{"compound": "tetragonal LiAg₂PO₄", "space_group": "I4̄", "method": "r2SCAN", "unit cell volume (Z = 2) [Å³]": 195.8}
{"compound": "orthorhombic CaPdCoP₂", "space_group": "F222", "method": "PBEsol", "unit-cell volume (Z = 4) [Å³]": 298.5}
{"compound": "tetragonal Cs₃CdCl₅", "space_group": "I4/mcm", "method": "r²SCAN+rVV10", "unit cell volume (36 atoms) [Å³]": 1239}
{"compound": "B2 AuMg", "space_group": "Pm-3m", "method": "PBEsol", "conventional cell volume (Z = 1) [Å³]": 34.66}
{"compound": "Cd4BeTe5", "space_group": "Imm2", "method": "PBEsol", "unit cell volume (Z = 2) [Å³]": 627.3}
{"compound": "orthorhombic Mn₃NP", "space_group": "Cmcm", "method": "PBEsol", "cell volume [Å³]": 199.0, "number of atoms in the cell": 20, "volume per atom [Å³]": 9.950}
{"compound": "tetragonal LaTiBN", "space_group": "P4/nmm", "method": "r2SCAN", "unit cell volume [Å³]": 123.0, "number of formula units Z": 2}
{"compound": "Al3Ga5P4As4", "space_group": "P-1", "method": "HSE06", "remark": "doubtful: this method may have relaxed the cell to another structure than the given one", "volume of the unit cell [Å³]": 298.7, "number of atoms in the cell": 16, "volume per atom [Å³]": 18.67}
{"compound": "rhombohedral Ca₂NBr", "space_group": "R3̄m", "method": "SevenNet-l3i5 (machine-learned potential)", "unit cell volume (hexagonal axes, 12 atoms) [Å³]": 249.8}
{"compound": "tetragonal CdZnSe₂", "space_group": "I4̄2d", "method": "r2SCAN", "conventional cell volume [Å³]": 409.3, "number of formula units Z": 4}
{"compound": "Ta4Nb3", "space_group": "P6/mmm", "method": "PBEsol", "unit cell volume [Å³]": 126.3, "number of formula units Z": 1}
{"compound": "Hf4SSe7", "space_group": "P3m1", "method": "BEEF-vdW", "unit cell volume (12 atoms) [Å³]": 325.4}